Simulation summary

Within HSE06 with spin–orbit coupling, free holes in chalcopyrite In0.5Al0.5As is found to have a Seebeck coefficient at 300 K (doping 1e+18 per cm³) of 467 μV/K, a Seebeck coefficient at 300 K (doping 1e+19 per cm³) of 274 μV/K, a Seebeck coefficient at 300 K (doping 1e+20 per cm³) of 116 μV/K and a Seebeck coefficient at 300 K (doping 1e+21 per cm³) of 45 μV/K.
Within r2SCAN with spin–orbit coupling, free holes in triclinic Li4MoO5 in P-1 is found to have a Seebeck coefficient at 300 K (doping 1e+18 per cm³) of 750 μV/K, a Seebeck coefficient at 300 K (doping 1e+19 per cm³) of 551 μV/K, a Seebeck coefficient at 300 K (doping 1e+20 per cm³) of 353 μV/K and a Seebeck coefficient at 300 K (doping 1e+21 per cm³) of 160 μV/K.
Within r2SCAN with spin–orbit coupling, electron transport in tetragonal AuI in P4_2/ncm is found to have a Seebeck coefficient at 300 K (doping 1e+18 per cm³) of -560 μV/K, a Seebeck coefficient at 300 K (doping 1e+19 per cm³) of -364 μV/K, a Seebeck coefficient at 300 K (doping 1e+20 per cm³) of -187 μV/K and a Seebeck coefficient at 300 K (doping 1e+21 per cm³) of -66 μV/K.
Electron transport in monoclinic Ag2TeSe2S in Cc was studied in r2SCAN with spin–orbit coupling (remark: The undoped crystal's own electrons and holes change the coefficient by 10 μV/K or more up to 10¹⁹ per cm³ at 900 K, and the second set's often at heavier doping and lower temperature too. Those values hang on the gap, and on giving electrons and holes the same relaxation time. r2SCAN usually makes a gap too narrow. HSE06 gives these bands a gap of 1.24 eV), where its Seebeck coefficient at 300 K (doping 1e+18 per cm³) equals -458 μV/K, its Seebeck coefficient at 300 K (doping 1e+19 per cm³) equals -273 μV/K, its Seebeck coefficient at 300 K (doping 1e+20 per cm³) equals -141 μV/K and its Seebeck coefficient at 300 K (doping 1e+21 per cm³) equals -52 μV/K.
Electron transport in tetragonal Ba2Sc2O5 in P4/mmm was studied in HSE06 with spin–orbit coupling, where its Seebeck coefficient at 300 K (doping 1e+18 per cm³) equals -454 μV/K, its Seebeck coefficient at 300 K (doping 1e+19 per cm³) equals -260 μV/K, its Seebeck coefficient at 300 K (doping 1e+20 per cm³) equals -97 μV/K and its Seebeck coefficient at 300 K (doping 1e+21 per cm³) equals -23 μV/K.
Within HSE06 hybrid DFT, electrons in TmIr3B2 in P6/mmm is found to have a Seebeck coefficient at 300 K (doping 1e+18 per cm³) of -6 μV/K, a Seebeck coefficient at 300 K (doping 1e+19 per cm³) of -6 μV/K, a Seebeck coefficient at 300 K (doping 1e+20 per cm³) of -6 μV/K and a Seebeck coefficient at 300 K (doping 1e+21 per cm³) of -6 μV/K.
Within r2SCAN with spin–orbit coupling, electron transport in tetragonal CuAlGeS4 in I-4 is found to have a Seebeck coefficient at 300 K (doping 1e+18 per cm³) of -478 μV/K, a Seebeck coefficient at 300 K (doping 1e+19 per cm³) of -284 μV/K, a Seebeck coefficient at 300 K (doping 1e+20 per cm³) of -125 μV/K and a Seebeck coefficient at 300 K (doping 1e+21 per cm³) of -59 μV/K.
Free holes in rhombohedral MgHfN2 in R-3m was studied in HSE06 with spin–orbit coupling, where its Seebeck coefficient at 300 K (doping 1e+18 per cm³) equals 494 μV/K, its Seebeck coefficient at 300 K (doping 1e+19 per cm³) equals 307 μV/K, its Seebeck coefficient at 300 K (doping 1e+20 per cm³) equals 175 μV/K and its Seebeck coefficient at 300 K (doping 1e+21 per cm³) equals 75 μV/K.